{"compound": "Zn₂Ag₈Sc", "space_group": "C2/m", "method": "r²SCAN", "interband ε2 (3 eV)": 7.4, "interband ε2 (5 eV)": 4.8}
{"compound": "InPd₁₄Sc", "space_group": "P4/mmm", "method": "r²SCAN", "interband ε2 (3 eV)": 12, "interband ε2 (5 eV)": 5.8}
{"compound": "YZr2Ni", "space_group": "P4mm", "method": "r²SCAN", "interband ε2 (0.5 eV)": 57, "interband ε2 (0.75 eV)": 47, "interband ε2 (1 eV)": 50, "interband ε2 (1.25 eV)": 46, "interband ε2 (1.5 eV)": 33, "interband ε2 (2 eV)": 20}
{"compound": "Zn₄Pd₄Mg₅", "space_group": "I4/m", "method": "r²SCAN", "interband ε2 (3 eV)": 6.8, "interband ε2 (5 eV)": 3.7}
{"compound": "YPd8Zn2", "space_group": "C2/m", "method": "r²SCAN", "interband ε2 (3 eV)": 12, "interband ε2 (5 eV)": 5.9}
{"compound": "GaIrTh", "space_group": "P6̄2m", "method": "r²SCAN", "interband ε2 (3 eV)": 17, "interband ε2 (5 eV)": 15}
{"compound": "Pt₄SrGe₁₂", "space_group": "Im3̄", "method": "r²SCAN", "interband ε2 (3 eV)": 18, "interband ε2 (5 eV)": 8.1}
{"compound": "InZnCuSc", "space_group": "F4̄3m", "method": "r²SCAN", "interband ε2 (3 eV)": 16, "interband ε2 (5 eV)": 10}
{"compound": "Bi₆Ti₆Zr", "space_group": "P6/mmm", "method": "r²SCAN", "interband ε2 (0.5 eV)": 41, "interband ε2 (0.75 eV)": 52, "interband ε2 (1 eV)": 43, "interband ε2 (1.25 eV)": 28, "interband ε2 (1.5 eV)": 23, "interband ε2 (2 eV)": 20}
{"compound": "Ga₄Ru₅Hf", "space_group": "P4/mmm", "method": "r²SCAN", "interband ε2 (3 eV)": 16, "interband ε2 (5 eV)": 8.5}
{"compound": "Sn₄Ir₃NiBa₂", "space_group": "P4̄m2", "method": "r²SCAN", "interband ε2 (3 eV)": 7.0, "interband ε2 (5 eV)": 7.7}
{"compound": "SnGa₃In₁₂", "space_group": "Pmmm", "method": "r²SCAN", "interband ε2 (0.5 eV)": 112, "interband ε2 (0.75 eV)": 67, "interband ε2 (1 eV)": 50, "interband ε2 (1.25 eV)": 41, "interband ε2 (1.5 eV)": 34, "interband ε2 (2 eV)": 17}